Simulation summary

| Crystal | Symmetry | Method | Result |
|---|---|---|---|
| C3 Cs1 Mn1 N3 S3 | P2_1/c | DFT (r2SCAN) | energy of formation -0.28 eV per atom |
| Ag2 Ca3 Pd1 | Cmmm | DFT (r2SCAN) | mean Bader charge (Ca) 1.34 e; mean Bader charge (Pd) -1.57 e; mean Bader charge (Ag) -1.22 e |